Calculations on fcc Ir with LAK yield a cell volume of 58.48 Å³, a number of atoms in the cell of 4 and a volume per atom of 14.62 Å³. Calculations on Li2CN2 [I4/mmm] with DFT-HSE06 yield a cell volume of 116.6 Å³ and a number of formula units Z of 2. With DFT-PBE, we obtain for ordered Cd0.5Zn0.5S [P3m1] a cell volume (4 atoms) of 91.77 Å³. Calculations on K2PtC2 [P-3m1] with DFT-PBE yield a cell volume of 122.9 Å³ and a number of formula units Z of 1. Calculations on wurtzite-derived ZnTiN2 with DFT-HSE06 yield a cell volume of 191.7 Å³ and a number of formula units Z of 4. With vdW-DF2, we obtain for ZrIBr2 [Cmcm] a cell volume (Z = 4) of 581.8 Å³. Calculations on SnGe2SiSe8 [P-4] with DFT-r2SCAN yield a cell volume of 346.2 Å³, a number of atoms in the cell of 12 and a volume per atom of 28.85 Å³. With DFT-r2SCAN, we obtain for CsInCl3 [Fm-3m] a cell volume (Z = 8) of 1336 Å³. With r2SCAN+rVV10, we obtain for Tl5PSe4Cl2 [Amm2] a cell volume of 726.2 Å³ and a number of atoms in the cell of 24. With PBE+D3, we obtain for Bi3Te2S [P-3m1] a cell volume of 387.6 Å³, a number of formula units Z of 2 and a volume per atom of 32.30 Å³. Calculations on orthorhombic Ag2SO4 [Fddd] with RPBE yield a cell volume (56 atoms) of 1034 Å³. With DFT-PBEsol, we obtain for MgSb2 [Pna2_1] a cell volume of 426.7 Å³, a number of formula units Z of 4 and a volume per atom of 35.56 Å³. With DFT-r2SCAN, we obtain for LiNbPd6 [P6_3/mmc] a cell volume of 237.9 Å³, a number of atoms in the cell of 16 and a volume per atom of 14.87 Å³. Calculations on CoSi [Pnma] with DFT-r2SCAN yield a cell volume (8 atoms) of 90.81 Å³. With MACE-MPA-0 (machine-learned potential), we obtain for Mg2SnSiO6 [R3] a cell volume (hexagonal axes) of 310.5 Å³, a number of formula units Z of 3 and a volume per atom of 10.35 Å³. Calculations on CoPtNi2 [C2/m] with EAM (force field) yield a cell volume of 92.97 Å³ and a number of formula units Z of 2. Calculations on TlF3 [Pnma] with r2SCAN+rVV10 yield a cell volume of 195.4 Å³ and a number of atoms in the cell of 16. With DFT-PBEsol, we obtain for B1 ScSe a cell volume of 157.6 Å³, a number of atoms in the cell of 8 and a volume per atom of 19.69 Å³. With DFT-PBEsol, we obtain for Ge2SnTeS3 [Cm] a cell volume of 333.5 Å³ and a number of formula units Z of 2. Calculations on C15 YAl2 with revTPSS yield a cell volume (24 atoms) of 480.0 Å³. With optB88-vdW, we obtain for CuNi3Al4 [P4/mmm] a cell volume of 100.3 Å³ and a number of formula units Z of 1. Calculations on BiLuO3 [P3m1] with SevenNet-0 (machine-learned potential) yield a cell volume of 71.11 Å³ and a number of formula units Z of 1. With DFT-r2SCAN, we obtain for Zr3Ti2NbSn2Pb [Amm2] a cell volume of 382.6 Å³ and a number of formula units Z of 2. With DFT-r2SCAN, we obtain for LiBiS2 [R-3m] a cell volume (hexagonal axes, 12 atoms) of 256.7 Å³. Calculations on TaPtZn2 [P4mm] with DFT-PBEsol yield a cell volume (4 atoms) of 58.97 Å³. Calculations on Mg4Ni2GaAl [P-6m2] with DFT-r2SCAN yield a cell volume of 132.4 Å³ and a number of atoms in the cell of 8. Calculations on Ti4PtSi3 [Pm] with SevenNet-l3i5 (machine-learned potential) yield a cell volume (Z = 1) of 125.9 Å³ and a volume per atom of 15.74 Å³. Calculations on Bi2Sb2S2Te3Se [Cm] with PET-OMat-S+D3(BJ) (machine-learned potential) yield a cell volume of 587.2 Å³, a number of formula units Z of 2 and a volume per atom of 29.36 Å³. Calculations on CuTaMoS4 [Pmma] with DFT-PBE yield a cell volume (14 atoms) of 236.5 Å³ and a volume per atom of 16.89 Å³. With DFT-PBEsol, we obtain for Be4HgTe5 [I-4m2] a cell volume (Z = 2) of 486.3 Å³. With SevenNet-l3i5 (machine-learned potential), we obtain for GdRu4Sn6 [I-42m] a cell volume of 475.8 Å³, a number of formula units Z of 2 and a volume per atom of 21.63 Å³. Calculations on Mg3Pd3P4 [P-43m] with DFT-r2SCAN yield a cell volume (10 atoms) of 188.1 Å³ and a volume per atom of 18.81 Å³.